| crystal | space group | method | remark | result |
|---|---|---|---|---|
| rhombohedral Rb3La3USe8 | R-3m | r2SCAN+rVV10 shifted to the HSE06 gap | - | computed optical absorption onset relative to Eg 0.16 eV; direct-transition absorption onset at α = 10 × 10⁴ cm⁻¹ 4.01 eV; α at 589 nm (direct transitions only) 0.00 per μm; ideal solar cell efficiency for a 0.5 μm thick absorber with direct absorption only 2.5 % |
| orthorhombic SrFeO3 | C222_1 | r2SCAN+U shifted to the HSE06 gap | - | computed optical absorption onset relative to Eg 0.02 eV; direct-transition absorption onset at α = 10 × 10⁴ cm⁻¹ 1.06 eV; α at 589 nm (direct transitions only) 19 per μm; ideal solar cell efficiency for a 0.5 μm thick absorber with direct absorption only 30.8 % |
| rhombohedral Na4SmTm3Te8 | R-3m | r2SCAN+rVV10 shifted to the HSE06 gap | 4f levels left out | computed optical absorption onset relative to Eg 1.06 eV; direct-transition absorption onset at α = 10 × 10⁴ cm⁻¹ 2.95 eV; α at 589 nm (direct transitions only) 0.15 per μm; ideal solar cell efficiency for a 0.5 μm thick absorber with direct absorption only 8.1 % |
| defect chalcopyrite CdGa2Se4 | I-4 | r2SCAN+rVV10 shifted to the HSE06 gap | - | computed optical absorption onset relative to Eg 0.04 eV; direct-transition absorption onset at α = 10 × 10⁴ cm⁻¹ 3.46 eV; α at 589 nm (direct transitions only) 0.00 per μm; ideal solar cell efficiency for a 0.5 μm thick absorber with direct absorption only 12.6 % |
| trigonal Rb3Na(BO3)2 | P-3m1 | r2SCAN shifted to the HSE06 gap | - | computed optical absorption onset relative to Eg 0.13 eV; direct-transition absorption onset at α = 10 × 10⁴ cm⁻¹ 2.05 eV; ideal solar cell efficiency for a 0.5 μm thick absorber with direct absorption only 19.0 % |
| orthorhombic Sr2ScSb2 | Ibam | r2SCAN+rVV10 shifted to the HSE06 gap | - | computed optical absorption onset relative to Eg 0.36 eV; direct-transition absorption onset at α = 10 × 10⁴ cm⁻¹ 1.27 eV; α at 589 nm (direct transitions only) 14 per μm; ideal solar cell efficiency for a 0.5 μm thick absorber with direct absorption only 7.9 % |
| tetragonal CsRb2Au3 | P4/mmm | r2SCAN shifted to the HSE06 gap | - | computed optical absorption onset relative to Eg 1.20 eV; direct-transition absorption onset at α = 10 × 10⁴ cm⁻¹ 2.19 eV; α at 589 nm (direct transitions only) 5.6 per μm; ideal solar cell efficiency for a 0.5 μm thick absorber with direct absorption only 5.2 % |
| monoclinic Ag2NiMn2S6 | C2/m | r2SCAN shifted to the HSE06 gap | - | computed optical absorption onset relative to Eg 0.09 eV; direct-transition absorption onset at α = 10 × 10⁴ cm⁻¹ 1.24 eV; α at 589 nm (direct transitions only) 25 per μm; ideal solar cell efficiency for a 0.5 μm thick absorber with direct absorption only 29.9 % |